First-principles data

Task: estimate the r2SCAN result for PdCrO<sub>4</sub> (space group I4<sub>1</sub>md, #109).
Answer: Curie temperature T<sub>C</sub> 239 K, T<sub>MFA</sub> 408 K, Θ<sub>CW</sub> 408 K and width of the magnon spectrum 212 meV

Q: What does EAM (force field) give for L10 AuCu (space group P4/mmm) (remark: without LO-TO splitting)?
A: The highest-frequency Γ mode without LO–TO splitting is 196 cm⁻¹.

Task: estimate the r2SCAN+rVV10 result for the (201) facet of (BF<sub>3</sub>)(PF<sub>3</sub>) (space group P1, #1).
Answer: surface energy 0.11 J m-2

Q: What does LDA give for Zr2Ni2Sn (space group Cmmm) (+1.5% biaxial strain in the (010) plane)?
A: The lowest q = 0 optical phonon frequency ν<sub>opt</sub> (minus sign if imaginary) is 88.22 cm⁻¹.

Q: What does r2SCAN give for Pu<sub>5</sub>S<sub>6</sub> (space group C2/m, #12)?
A: The Pu-projected spin moment magnitude from a calculation with spin-orbit coupling is 4.76 Bohr magnetons and the spin contribution to the total magnetic moment with SOC is 26.92 μB per formula unit.

Q: What does r2SCAN shifted to the HSE06 gap give for Sr<sub>2</sub>Cu<sub>2</sub>HfS<sub>5</sub> (space group C2/m, #12)?
A: The theoretical onset–gap separation (E<sub>onset</sub> − E<sub>gap</sub>) is 0.28 eV, the threshold energy for direct absorption of 10 per micrometer is 2.96 eV, the optical absorption coefficient for vertical transitions at a wavelength of 589 nm is 3.6 per μm and the ideal PCE at 0.5 μm absorber thickness (direct transitions only) is 22.5 %.

Q: What does r2SCAN give for Sc<sub>3</sub>Sb<sub>2</sub>Se (space group Immm, #71)?
A: The N(E<sub>F</sub>) including spin-orbit coupling is 0.37 per eV per atom.

Q: What does r2SCAN give for NiSi (space group Pmmn)?
A: The phonon-limited resistivity along the most conductive direction at 300 K is 7.14 μΩ cm.

Task: estimate the r2SCAN result for MgCoSi<sub>3</sub> (space group Cmmm, #65).
Answer: unscreened intraband plasma energy 4.71 eV, minimum Drude plasma frequency over polarization directions 3.08 eV, first (lowest) plasmon energy 18.25 eV, solar absorptivity of the opaque material 45 %, luminous transmittance T<sub>lum</sub> for a 10 nm thin film 30 % and width of the hyperbolic region 0.00 eV

Task: estimate the r2SCAN result for TiCuAl (space group Imma).
Answer: average volume per atom 14.5 Å3/atom

Task: estimate the r2SCAN+rVV10 result for Ta-Te-O glass (cation ratio Ta:Te = 27:73) (remark: a learned potential made the glass; this method failed its lab check; its conductivities tend to be low).
Answer: Allen-Feldman thermal conductivity at 100 K 0.306 W m-1 K-1, Allen-Feldman thermal conductivity at 150 K 0.399 W m-1 K-1, Allen-Feldman thermal conductivity at 200 K 0.465 W m-1 K-1, Allen-Feldman thermal conductivity at 250 K 0.514 W m-1 K-1, Allen-Feldman thermal conductivity at 400 K 0.595 W m-1 K-1 and Allen-Feldman thermal conductivity at 500 K 0.621 W m-1 K-1

Task: estimate the r2SCAN+rVV10 result for Fm-3m BaO(100) on Imma MgB7(010).
Answer: work of separation 1.29 J m-2, smallest cross-interface atomic separation 1.88 Å and interfacial dipole -1.92 eV